Computed values

- PrC6N9 (No. 63): r²SCAN (remark: 4f levels left out) computed dE_g^dir/d ln V -0.54 eV, hydrostatic bulk modulus 22.3 GPa
- CaZnTeO5 (C2/c): r²SCAN computed dE_g^dir/d ln V -5.59 eV, hydrostatic bulk modulus 75.9 GPa
- Mn5Nb(PO4)6 (No. 1): r2SCAN+U computed dE_g^dir/d ln V -0.56 eV, logarithmic volume derivative of the magnetic moment 0.13, hydrostatic bulk modulus 110 GPa